B3N2P [Cm]
functional: DFT (PBEsol)
unit cell volume (24 atoms): 182.6 Å³
volume per atom: 7.608 Å³

TiIr7 [Fm-3m]
functional: r2SCAN meta-GGA
unit cell volume: 455.2 Å³
number of atoms in the cell: 32
volume per atom: 14.23 Å³

Ti2Fe3Pt3 [Pmmm]
functional: MACE-MPA-0 (machine-learned potential)
unit cell volume (Z = 1): 111.6 Å³
volume per atom: 13.95 Å³

Ba2AuIn3Al4 [P-4m2]
functional: r2SCAN meta-GGA
unit cell volume (10 atoms): 255.5 Å³

W3MoCu2Ga10 [P4/mmm]
functional: PET-OMat-S (machine-learned potential)
unit cell volume (16 atoms): 240.2 Å³

Ni5PdC2 [C2]
functional: HSE06 hybrid DFT
unit cell volume (Z = 2): 162.7 Å³

SrTaBr7 [P21/m]
functional: r2SCAN meta-GGA
unit cell volume: 727.1 Å³
number of formula units Z: 2
volume per atom: 40.40 Å³

ScGaO3 [R32]
functional: r²SCAN+D3(BJ)-ATM
unit cell volume (hexagonal axes): 318.2 Å³
number of formula units Z: 6

WVCN [I-4m2]
functional: PET-OMat-S (machine-learned potential)
unit cell volume (16 atoms): 155.3 Å³

InSb
functional: DFT (PBEsol)
unit cell volume (8 atoms): 277.3 Å³
volume per atom: 34.66 Å³

UAl3 [Pm-3m]
functional: SevenNet-0 (machine-learned potential)
remark: not the ground state
unit cell volume: 77.37 Å³
number of formula units Z: 1
volume per atom: 19.34 Å³

La2Ir2AlGa2 [Cm]
functional: DFT (PBEsol)
unit cell volume (14 atoms): 281.9 Å³
volume per atom: 20.14 Å³

MgNiO2 [P-6m2]
functional: DFT (PBEsol)
remark: doubtful
unit cell volume: 41.75 Å³
number of atoms in the cell: 4

Nb2Ge3 [I4/mmm]
functional: r²SCAN+SOC
unit cell volume (Z = 2): 164.4 Å³
volume per atom: 16.44 Å³

BaNbRhO6 [P312]
functional: r2SCAN meta-GGA
unit cell volume (Z = 1): 138.3 Å³

DyZnSb2 [P4/nmm]
functional: r2SCAN meta-GGA
unit cell volume (8 atoms): 195.5 Å³
volume per atom: 24.44 Å³

LaRu2Ga2 [P4/mmm]
functional: r2SCAN meta-GGA
unit cell volume (Z = 1): 94.10 Å³

TmSeO3Cl [Pnma]
functional: r2SCAN meta-GGA
unit cell volume: 433.1 Å³
number of formula units Z: 4
volume per atom: 18.04 Å³

Cu2InGaTe4 [I-42m]
functional: DFT-LDA
unit cell volume: 447.2 Å³
number of formula units Z: 2

TlSn2I5 [I4/mcm]
functional: r²SCAN+rVV10
unit cell volume (Z = 4): 1179 Å³
volume per atom: 36.85 Å³

CdHg2S2Se [Cmc21]
functional: GAM
unit cell volume: 702.0 Å³
number of atoms in the cell: 24
volume per atom: 29.25 Å³

Zr2Ag [C2/m]
functional: r2SCAN meta-GGA
unit cell volume: 254.6 Å³
number of atoms in the cell: 12

α-GeTe
functional: rev-vdW-DF2
unit cell volume (hexagonal axes, 6 atoms): 165.5 Å³
volume per atom: 27.58 Å³

Pb3GeO8 [P2]
functional: DFT (PBEsol)
unit cell volume (Z = 1): 150.9 Å³

LaCuSi [P6_3/mmc]
functional: DFT-LDA
unit cell volume: 121.6 Å³
number of atoms in the cell: 6

ZnV2O6 [Amm2]
functional: DFT-LDA
unit cell volume (18 atoms): 258.3 Å³

Heusler Ni2MgSn
functional: DFT (PBE)
unit cell volume: 236.1 Å³
number of formula units Z: 4

Cu2Fe3Al3 [Immm]
functional: r2SCAN meta-GGA
remark: doubtful: it relaxed to a cell whose proportions differ from the given one's by over 8%
unit cell volume (16 atoms): 199.8 Å³
volume per atom: 12.49 Å³

rock-salt VN [Fm-3m]
functional: r2SCAN meta-GGA
unit cell volume: 68.92 Å³
number of formula units Z: 4

BaAu2InSn [I-4m2]
functional: r2SCAN meta-GGA
unit cell volume: 262.8 Å³
number of atoms in the cell: 10

BaNa2Mg [Fm-3m]
functional: rev-vdW-DF2
unit cell volume (16 atoms): 606.7 Å³

Ga3As2Sb [Imm2]
functional: DFT (PBEsol)
unit cell volume: 294.3 Å³
number of atoms in the cell: 12
volume per atom: 24.53 Å³